First-principles data

| crystal | space group | functional | result |
|---|---|---|---|
| monoclinic InGa6PN3Sb3 | Cm, monoclinic | PET-OMat-S (machine-learned potential) | unit cell volume 551.5 Å³; number of atoms in the cell 28 |
| monoclinic KSiHSe | C2/m, monoclinic | r2SCAN meta-GGA | unit cell volume (16 atoms) 365.1 Å³ |
| cubic BaLu2Se4 | Fd-3m, cubic | DFT-LDA | unit cell volume 1726 Å³; number of atoms in the cell 56 |
| hexagonal HfMoSeTe3 | P-6m2, hexagonal | rev-vdW-DF2 | unit cell volume 313.1 Å³; number of atoms in the cell 12 |